{"compound": "monoclinic SbP₅O₁₅", "space_group": "P2₁/m", "method": "HSE06", "calculated band gap Eg [eV]": 2.7}
{"compound": "monoclinic SnSi₅As₈", "space_group": "Pm", "method": "HSEsol+SOC", "calculated band gap Eg [eV]": 0.0}
{"compound": "orthorhombic Ca₂Rh₅Ga₄", "space_group": "Fmmm", "method": "r²SCAN", "absorption cross section per particle volume (C_abs/V) for a small sphere immersed in water, 400 to 700 nm [μm²/μm³]": 22, "absorption cross section per particle volume (C_abs/V) for a small sphere immersed in water, 700 to 1350 nm [μm²/μm³]": 4.9}
{"compound": "tetragonal MgYNO", "space_group": "P4/mmm", "method": "LAK", "remark": "doubtful", "directional harmonic mean hole mass ⟨1/mh*⟩⁻¹ [m₀]": 0.397}
{"compound": "MoGeO4", "space_group": "Pmmm", "method": "PBEsol", "net magnetic moment μ [μB/atom]": 0.1}
{"compound": "tetragonal BaCdAsF", "space_group": "P4/nmm", "system": "hole carriers", "method": "r²SCAN with spin–orbit coupling", "thermopower at 600 K for a doping level of 1e+18 cm⁻³ [μV/K]": 606, "thermopower at 600 K for a doping level of 1e+19 cm⁻³ [μV/K]": 410, "thermopower at 600 K for a doping level of 1e+20 cm⁻³ [μV/K]": 224, "thermopower at 600 K for a doping level of 1e+21 cm⁻³ [μV/K]": 83}
{"compound": "BaCdPuO5", "space_group": "C2/c", "method": "r²SCAN+U", "ΔE_hull [meV atom⁻¹]": 98, "ρ [g/cm^3]": 6.74}
{"compound": "triclinic PbY₆O₁₂", "space_group": "P1̄", "method": "r²SCAN", "electron DOS effective mass [m₀]": 2.4, "effective density of states at the conduction band edge at 300 K [per cm³]": 9.6e+19, "E(next same-spin CB) − E(lowest CB) [eV]": 0.17, "energy separation to the opposite-spin conduction band minimum [eV]": 0.31, "hole effective mass [m₀]": 3.4, "valence-band density-of-states effective mass [m₀]": 3.9}
{"compound": "diamond (carbon)", "system": "Hᵢ–P_C complex", "method": "HSE06", "remark": "P_C–H_i(+2) is lower with its parts further apart; shallow levels aren't counted", "highest stable charge state [e]": 2}
{"compound": "tetragonal ScTa₂Al₄", "space_group": "I4/mmm", "method": "PBEsol", "remark": "without LO-TO splitting", "highest phonon wavenumber at q = 0 (without LO–TO splitting) [cm-1]": 414}
{"compound": "HZO", "space_group": "P2₁", "system": "Hᵢ defect, in the growth that favours it most", "method": "r²SCAN with HSE06 band edges", "remark": "further charges may be stable", "formation energy in the +1 charge state with the Fermi level at the valence band maximum [eV]": -1.87, "formation energy in the -1 charge state with the Fermi level at the valence band maximum [eV]": 5.93}
{"compound": "trigonal BiSiTe₃", "space_group": "P3̄1m", "system": "hole carriers", "method": "r²SCAN with spin–orbit coupling", "remark": "The undoped crystal's own electrons and holes change the coefficient by 10 μV/K or more up to 10¹⁹ per cm³ at 600 K and up to 10¹⁹ at 900 K, and the second set's often at heavier doping and lower temperature too. Those values, of which some even have their sign reversed, hang on the gap, and on giving electrons and holes the same relaxation time. r2SCAN usually makes a gap too narrow. HSE06 gives these bands a gap of 0.34 eV", "maximum S²σ/τ at 300 K [×10¹⁰ W/(m K² s)]": 9.4, "maximum S²σ/τ at 600 K [×10¹⁰ W/(m K² s)]": 25, "maximum S²σ/τ at 900 K [×10¹⁰ W/(m K² s)]": 42}
{"compound": "P63mc CdSe(10-10) on F-43m InSb(110)", "method": "r²SCAN+rVV10 with HSE06 band edges", "valence-band offset (CdSe minus InSb) [eV]": -1.24, "conduction-band offset (CdSe minus InSb) [eV]": 0.13}
{"compound": "Ag2SnAs2", "space_group": "P-3m1", "method": "r²SCAN", "ρ [g/cm^3]": 7.468, "nearest-neighbor distance averaged over all atoms [Å]": 2.745, "length of lattice vector a [Å]": 4.115, "length of lattice vector c [Å]": 7.345, "mean interatomic distance between arsenic and its 7 nearest neighbouring atoms [Å]": 2.795}
{"compound": "triclinic Rb₄SnO₄", "space_group": "P1̄", "system": "electrons as charge carriers", "method": "r²SCAN with spin–orbit coupling", "maximum S²σ/τ at 300 K [×10¹⁰ W/(m K² s)]": 2.7, "maximum S²σ/τ at 600 K [×10¹⁰ W/(m K² s)]": 7.4, "maximum S²σ/τ at 900 K [×10¹⁰ W/(m K² s)]": 13}
{"compound": "BaGa2Si2O8", "space_group": "C2/c", "system": "Cr on Ga's site, site 8f at 0.13 0.43 0.89", "method": "r²SCAN with HSE06 band edges", "emission linewidth at 300 K for hole capture by the 0 charge state [eV]": 0.87}
{"compound": "orthorhombic AgRhSnS₄", "space_group": "Imma", "method": "r²SCAN shifted to the HSE06 gap", "refractive index n along [100] at λ = 589 nm": 3.71, "refractive index nb at 589 nm": 3.90, "n (E ∥ c, λ = 589 nm)": 3.70}
{"compound": "P-4m2 InGaAs2(100) [zincblende (110)] on P-4m2 AlInAs2(112) [zincblende (110)], fit 4", "method": "r²SCAN+rVV10", "remark": "not checked against measurements", "valence-band offset (InGaAs₂ minus AlInAs₂) [eV]": 0.26, "conduction-band offset (InGaAs₂ minus AlInAs₂) [eV]": -0.63}
{"compound": "brownmillerite-type La₂Co₂O₅", "system": "at 300 K", "method": "r²SCAN+U", "median mean free path of heat-carrying phonons [nm]": 16, "median vg of heat-carrying phonons [km/s]": 2.1, "median lifetime of the phonons responsible for heat conduction [ps]": 7.3}
{"compound": "K2PdC2", "space_group": "P-3m1", "system": "at 300 K", "method": "r²SCAN", "median vg of heat-carrying phonons [km/s]": 5.4}
{"compound": "hexagonal calcium zinc oxysulfide", "space_group": "P6₃mc", "system": "Ca_Zn defect, in the growth that favours it most", "method": "r²SCAN with HSE06 band edges", "formation energy in the +1 charge state with the Fermi level at the valence band maximum [eV]": 1.71, "formation energy in the 0 charge state with the Fermi level at the valence band maximum [eV]": 1.42}
{"compound": "La2Au3Zn2", "space_group": "Cmcm", "method": "r²SCAN", "DOS at EF with SOC [per eV per atom]": 0.60}
{"compound": "Li2BaMg2Si2", "space_group": "R-3m", "method": "r²SCAN with spin–orbit coupling", "remark": "The undoped crystal's own electrons and holes change the coefficient by 10 μV/K or more up to 10²⁰ per cm³ at 300 K, up to 10²⁰ at 600 K and up to 10²⁰ at 900 K, and the second set's often at heavier doping and lower temperature too. Those values, of which some even have their sign reversed, hang on the overlap, and on giving electrons and holes the same relaxation time. r2SCAN can close a real gap. HSE06 gives these bands no gap", "intrinsic carrier concentration ni at T = 300 K [per cm³]": 6.8e+19, "intrinsic carrier concentration ni at T = 600 K [per cm³]": 1.1e+20, "intrinsic carrier concentration ni at T = 900 K [per cm³]": 1.7e+20}
{"compound": "tetragonal vanadium disilicide", "space_group": "I4/mmm", "method": "r²SCAN", "R(450 nm) [%]": 45, "R(550 nm) [%]": 45, "R(633 nm) [%]": 38, "R(650 nm) [%]": 37}